Crystal & Space group & Method & Result \\
\hline
Ca5Au4Ga & P4/mmm & r²SCAN & average Bader volume of Ca 14.0 Å^3; average Bader volume of Au 33.3 Å^3; average Bader volume of Ga 33.5 Å^3 \\
Mg2MnRh3 & Cmmm & r²SCAN & average Bader volume of Mg 5.1 Å^3; average Bader volume of Mn 10.8 Å^3; average Bader volume of Rh 21.8 Å^3 \\
Bi17W3O33 & P1 & r2SCAN+U & average Bader volume of Bi 21.0 Å^3; average Bader volume of W 9.9 Å^3; average Bader volume of O 14.2 Å^3 \\
CeMoO4Cl & P21/c & r2SCAN+U & average Bader volume of Ce 17.7 Å^3; average Bader volume of Mo 9.8 Å^3; average Bader volume of O 14.0 Å^3; average Bader volume of Cl 27.3 Å^3 \\